DFT results

With DFT-r2SCAN, we obtain for Cd$_2$LiK$_3$F$_9$ (P$\bar{3}$m1, trigonal) an avg. Bader vol. (K) of 19.4 Å^3, an avg. Bader vol. (Li) of 2.9 Å^3, an avg. Bader vol. (Cd) of 12.7 Å^3 and an avg. Bader vol. (F) of 15.2 Å^3. With DFT-r2SCAN, we obtain for TaNiAu2 (P4mm) an avg. Bader vol. (Ta) of 14.1 Å^3, an avg. Bader vol. (Ni) of 12.3 Å^3 and an avg. Bader vol. (Au) of 18.3 Å^3. Calculations on Ti$_2$RhNa$_3$S$_6$ (C2/m, monoclinic) with DFT-r2SCAN yield an avg. Bader vol. (Na) of 8.9 Å^3, an avg. Bader vol. (Rh) of 14.1 Å^3, an avg. Bader vol. (Ti) of 9.8 Å^3 and an avg. Bader vol. (S) of 26.2 Å^3. Calculations on VMn$_2$O$_6$ (P4$_2$/mnm, tetragonal) with r²SCAN+U yield an avg. Bader vol. (Mn) of 6.7 Å^3, an avg. Bader vol. (V) of 6.6 Å^3 and an avg. Bader vol. (O) of 10.9 Å^3. With r²SCAN+rVV10, we obtain for Sr$_7$Br$_2$Cl$_{12}$ (P$\bar{6}$, hexagonal) an avg. Bader vol. (Sr) of 18.6 Å^3, an avg. Bader vol. (Br) of 41.9 Å^3 and an avg. Bader vol. (Cl) of 28.4 Å^3. With DFT-r2SCAN, we obtain for InZnY$_4$O (Cmcm, orthorhombic) an avg. Bader vol. (Y) of 18.3 Å^3, an avg. Bader vol. (Zn) of 37.7 Å^3, an avg. Bader vol. (In) of 43.6 Å^3 and an avg. Bader vol. (O) of 13.4 Å^3. With r²SCAN+rVV10, we obtain for AuCeRbSe$_3$ (Cmcm, orthorhombic) an avg. Bader vol. (Rb) of 27.2 Å^3, an avg. Bader vol. (Ce) of 19.1 Å^3, an avg. Bader vol. (Au) of 24.1 Å^3 and an avg. Bader vol. (Se) of 32.9 Å^3. With DFT-r2SCAN, we obtain for ZrHfGe$_2$ (R$\bar{3}$m, rhombohedral) an avg. Bader vol. (Hf) of 14.8 Å^3, an avg. Bader vol. (Zr) of 14.9 Å^3 and an avg. Bader vol. (Ge) of 25.5 Å^3. With DFT-r2SCAN, we obtain for RaFeIO6 (P312) an avg. Bader vol. (Ra) of 30.1 Å^3, an avg. Bader vol. (Fe) of 7.9 Å^3, an avg. Bader vol. (I) of 8.6 Å^3 and an avg. Bader vol. (O) of 15.7 Å^3. Calculations on Nd$_4$Si$_2$O$_7$Se$_3$ (I4$_1$/amd, tetragonal) with DFT-r2SCAN yield an avg. Bader vol. (Nd) of 17.3 Å^3, an avg. Bader vol. (Si) of 2.8 Å^3, an avg. Bader vol. (O) of 14.1 Å^3 and an avg. Bader vol. (Se) of 30.9 Å^3. With DFT-r2SCAN, we obtain for YPt2Al (P63/mmc) an avg. Bader vol. (Y) of 14.2 Å^3, an avg. Bader vol. (Pt) of 26.5 Å^3 and an avg. Bader vol. (Al) of 7.4 Å^3. With DFT-r2SCAN, we obtain for Sc$_6$C$_2$SeS$_3$ (C2/m, monoclinic) an avg. Bader vol. (Sc) of 10.2 Å^3, an avg. Bader vol. (C) of 19.0 Å^3, an avg. Bader vol. (Se) of 25.6 Å^3 and an avg. Bader vol. (S) of 24.6 Å^3. Calculations on Ir$_4$HfLa$_2$Ge$_3$ (P$\bar{4}$m2, tetragonal) with DFT-r2SCAN yield an avg. Bader vol. (La) of 20.4 Å^3, an avg. Bader vol. (Hf) of 14.1 Å^3, an avg. Bader vol. (Ir) of 22.9 Å^3 and an avg. Bader vol. (Ge) of 15.6 Å^3. Calculations on ZnPt$_6$Mg$_5$ (Immm, orthorhombic) with DFT-r2SCAN yield an avg. Bader vol. (Mg) of 5.0 Å^3, an avg. Bader vol. (Pt) of 24.4 Å^3 and an avg. Bader vol. (Zn) of 10.8 Å^3. With r²SCAN+rVV10, we obtain for Zn$_2$Cd$_3$TeSe$_4$ (Imm2, orthorhombic) an avg. Bader vol. (Cd) of 22.2 Å^3, an avg. Bader vol. (Zn) of 15.1 Å^3, an avg. Bader vol. (Te) of 41.0 Å^3 and an avg. Bader vol. (Se) of 32.6 Å^3. With DFT-r2SCAN, we obtain for Y$_{16}$Se$_{16}$F$_{15}$ (Pm, monoclinic) an avg. Bader vol. (Y) of 14.6 Å^3, an avg. Bader vol. (Se) of 36.8 Å^3 and an avg. Bader vol. (F) of 13.8 Å^3.